r²SCAN run on TiCo2Sn in P4/mmm (remark: other calculations of this phase find no net moment) finished: total magnetic moment = 2.04 μB/formula unit
r2SCAN+U run on Li3FeNbO5 in P-1 (remark: the magnetic order is undecided) finished: total magnetic moment = 0.00 μB/formula unit
r2SCAN+D4 run on As2PoTe2 in R-3m finished: total magnetic moment = 0.00 μB/formula unit
GGA-PBEsol run on GdFe2B2 in I4/mmm finished: total magnetic moment = 8.13 μB/formula unit